When Co2Ni in Cmcm is calculated with PBEsol+DMFT at 600 K with a fixed double counting, the magnetic-ion PDOS normalized to the total DOS at the poorer DMFT gap edge (0 when the gap is absent or determined by a wide band) is 0.00 %.
We ran r²SCAN+DMFT at 600 K on Cu2CoSiO5 in C2/m and found that its magnetic-ion PDOS normalized to the total DOS at the poorer DMFT gap edge (0 when the gap is absent or determined by a wide band) is 55 %.
When η-trimanganese dinitride is calculated with PBEsol+DMFT at 600 K, the magnetic-ion PDOS normalized to the total DOS at the poorer DMFT gap edge (0 when the gap is absent or determined by a wide band) is 0.00 % and the mean persistent Mn moment (DMFT) is 4.20 Bohr magnetons.
We ran PBEsol+DMFT at 600 K with a fixed double counting on FeRh2Cd in Fm-3m (double counting: fixed, bands: pbesol, kelvin: 600) and found that its magnetic-ion PDOS normalized to the total DOS at the poorer DMFT gap edge (0 when the gap is absent or determined by a wide band) is 0.00 % and its mean persistent Fe moment (DMFT) is 3.01 Bohr magnetons.
When Co3Nb5 in Im-3m (double counting: fixed, bands: pbesol, kelvin: 600) is calculated with PBEsol+DMFT at 600 K with a fixed double counting, the magnetic-ion PDOS normalized to the total DOS at the poorer DMFT gap edge (0 when the gap is absent or determined by a wide band) is 0.00 %.
When Na2NbTe5Ti2 in Pmm2 (double counting: fixed, bands: pbesol, kelvin: 600) is calculated with PBEsol+DMFT at 600 K with a fixed double counting, the magnetic-ion PDOS normalized to the total DOS at the poorer DMFT gap edge (0 when the gap is absent or determined by a wide band) is 0.00 %.
When Hf2Mn3Mo in P6_3/mmc (u: 6.6, double counting: fixed, kelvin: 600) is calculated with PBEsol+DMFT at 600 K with U = 6.6 eV and a fixed double counting, the magnetic-ion PDOS normalized to the total DOS at the poorer DMFT gap edge (0 when the gap is absent or determined by a wide band) is 0.00 %.
When CuAl2-type iron distannide is calculated with r²SCAN+DMFT at 600 K with a fixed double counting, the magnetic-ion PDOS normalized to the total DOS at the poorer DMFT gap edge (0 when the gap is absent or determined by a wide band) is 0.00 %.